At the r2SCAN level, RbGa3(SeO3)2F6 (space group P63mc) (at 300 K) shows a 50% thermal conductivity accumulation frequency of 59 cm^-1 and a 90% thermal conductivity accumulation frequency of 308 cm^-1. At the r2SCAN level, CaAg4Zn intermetallic (space group Pmma) shows a plasma energy of 5.13 eV, an rms band velocity at the Fermi level of 7.50 ×10⁵ m/s, a ρλ of 15.0 ×10⁻¹⁶ Ω m², a lowest free-carrier plasma energy of 4.04 eV, a Drude plasma energy (maximum over directions) of 5.77 eV and a ρλ along the most favorable axis of 12.8 ×10⁻¹⁶ Ω m². At the r2SCAN+rVV10 with HSE06 band edges level, P-3m1 Ge2Sb2Te5(0001) on I41/amd TiO2(101) shows a VBO (film relative to the substrate) of 3.27 eV and a CBO (film relative to the substrate) of 0.01 eV. According to r2SCAN, Fe2IrCu intermetallic (space group P4/mmm) has an E_form of 0.00 eV atom⁻¹. According to PBEsol, MoTaNb2C2 (molybdenum tantalum niobium carbide) (space group P3m1) has a calculated electronic band gap of 0.00 eV. At the r2SCAN with spin–orbit coupling level, electrons in La3Zn2Sb3O14 (space group R-3m) shows a maximum S²σ/τ at 300 K of 2.5 ×10¹⁰ W/(m K² s), a maximum S²σ/τ at 600 K of 7.0 ×10¹⁰ W/(m K² s) and a maximum S²σ/τ at 900 K of 12 ×10¹⁰ W/(m K² s). At the r2SCAN level, Ca3Sc4O9 (calcium scandium oxide) (space group C2/m) shows an elastic shear modulus of 83 GPa and an E of 211 GPa. At the r2SCAN level, NiPtAu intermetallic (space group I4mm) shows a density of states at the Fermi level with spin-orbit coupling of 0.84 per eV per atom. At the r2SCAN level, Ta2SiH (space group I4/mcm) shows a Ta 5d projected DOS at the Fermi level (states/eV per Ta atom) of 0.71, a Si 3p projected DOS at the Fermi level (states/eV per Si atom) of 0.067 and a H 1s projected DOS at the Fermi level (states/eV per H atom) of 0.009. At the r2SCAN level, BaMg2IrGe (space group P4/mmm) shows a bandgap calculated with spin–orbit coupling (SOC) of 0.00 eV. According to r2SCAN+U, RbFe(SO4)2 (space group P-3) (at 300 K) has a median vg (heat carriers, lowest-κ direction) of 1.7 km/s. According to r2SCAN+U, CuMgCoO4 (copper magnesium cobalt oxide) (space group Imma) has an elastic shear modulus of 74.8 GPa, an E of 199 GPa, a Poisson ratio of 0.33, a volumetric mass density of 5.10 g/cm3, a bulk modulus of elasticity of 192 GPa and a universal elastic anisotropy (AU) of 0.90. At the HSE06 level, ThAl4C4 (thorium aluminum carbide) (space group I4/m) shows an ε∞ of 10.6, an optical index n of 3.26, a n_max − n_min of 0.147, an optical reflectivity at photon energies below Eg of 0.281 and an electronic polarizability αe of 20.5 Å³ per formula unit. At the LDA level, a 2D sheet of ordered WS1.5Te0.5 (remark: doubtful) shows a CBM effective mass of 0.48 m_e. At the PBEsol level, Sb2Ga2S5Se (space group C2) shows a transverse wave speed cT in a polycrystalline solid of 1.836 km/s and a θD^el of 211.0 K. At the r2SCAN level, a Cd_Mo center in beta-molybdenum diboride (1 in 8) shows an a-axis lattice constant of 3.026 Å, a unit-cell parameter c of 21.22 Å, an average distance from the dopant site to its 10 nearest neighbors of 2.467 Å and a ΔV_atom/V_atom of 2.506 %. According to r2SCAN, La2Ni3AgSi4 (lanthanum nickel silver silicide) (space group P-4m2) has an EFG Vzz (La) of 4.88 ×10²¹ V/m², an asymmetry parameter of the electric field gradient at La of 0.29, an absolute value of eQV_zz/h at the lanthanum nucleus of 24.3 MHz, a position of the highest-frequency peak in the lanthanum NQR spectrum of 5.16 MHz, an EFG Vzz (Ag) of -1.24 ×10²¹ V/m² and an asymmetry parameter of the electric field gradient at Ag of 0.00. According to r2SCAN+U, VMnSbO6 (space group Pbcn) has a net magnetization of 0.56 μ_B/atom. At the r2SCAN level, a-FeWBC (atomic ratio Fe:W:B:C = 66:15:10:9) (remark: a learned potential made the glass) shows a gravimetric density of 9.828 g/cm3, an average coordination number of 11.98, an avg. bond length of 2.526 Å and an E_form of 0.201 eV atom⁻¹. At the r2SCAN+rVV10 level, US2Cl2 (space group C2/m) shows an absolute local spin moment on U including SOC of 1.80 μB. At the r2SCAN level, GaYb2PO6 (space group I4/m) shows a mean net atomic charge of Yb from Bader analysis of 1.71 e, a mean net atomic charge of Ga from Bader analysis of 1.93 e, a mean net atomic charge of P from Bader analysis of 3.59 e and a mean net atomic charge of O from Bader analysis of -1.49 e. According to r2SCAN, Sc2GeTe (space group P63/mmc) has a lightness (L*) of 69, a CIELAB a* of 5, a color parameter b* of -2 and a chroma in the CIE L*a*b* colour space of 5. According to r2SCAN, ScTiCo2Sb2 (scandium titanium cobalt antimonide) (space group Pmn21) has an absolute local spin moment on Co including SOC of 0.26 μB and a total spin magnetic moment with spin-orbit coupling of 0.55 μB per formula unit. At the r2SCAN level, NaBa2Cu3O6 (space group Fmmm) shows an EFG Vzz (Na) of 0.115 ×10²¹ V/m², an asymmetry parameter of the electric field gradient at Na of 0.85, an absolute value of eQV_zz/h at the sodium nucleus of 0.290 MHz and a position of the highest-frequency peak in the sodium NQR spectrum of 0.161 MHz.